First-principles data

According to r2SCAN+rVV10, non-crystalline (SnO2)0.614(Al2O3)0.136(ZnO)0.25 (remark: a learned potential made the glass; this method failed its lab check; its conductivities tend to be low) has a Allen-Feldman thermal conductivity at 300 K of 0.817 W/(m K) and a thermal diffusivity at 300 K of 0.323 mm²/s. According to r2SCAN+rVV10, non-crystalline Si0.66Al0.34O0.92N0.61 (remark: a learned potential made the glass; this method failed its lab check; its conductivities tend to be low) has a Allen-Feldman thermal conductivity at 300 K of 1.17 W/(m K) and a thermal diffusivity at 300 K of 0.560 mm²/s.